First-principles data

Ba3Bi2V3O14 (P-1) was studied in DFT (r2SCAN), where its volume of the conventional unit cell equals 724.2 Å³, its number of atoms in the cell equals 44 and its volume per atom equals 16.46 Å³.

HfZrTa₂V₄Ge₄ (I4mm) was studied in PET-OMat-S (machine-learned potential), where its unit cell volume equals 386.1 Å³, its number of formula units Z equals 2 and its volume per atom equals 16.09 Å³.

InGaAlAs₃ (Cm) was studied in DFT (r2SCAN), where its conventional cell volume equals 294.6 Å³ and its number of atoms in the cell equals 12.

Within DFT (r2SCAN), Co₅Ir (Amm2) is found to have a unit cell volume of 137.3 Å³ and a number of atoms in the cell of 12.

Within DFT (r2SCAN), Ti₄CrAl₃ (P4/mmm) is found to have a cell volume of 129.7 Å³, a number of atoms in the cell of 8 and a volume per atom of 16.21 Å³.

LaIr₃O₆ (C2/m) was studied in DFT (r2SCAN), where its cell volume equals 274.0 Å³, its number of atoms in the cell equals 20 and its volume per atom equals 13.70 Å³.

Within DFT (r2SCAN), CrAsO4 (I-4) is found to have a conventional cell volume (12 atoms) of 192.4 Å³ and a volume per atom of 16.03 Å³.

Within DFT-PBE, BiNiO₃ (R3c) is found to have a volume of the unit cell (hexagonal axes, 30 atoms) of 352.2 Å³.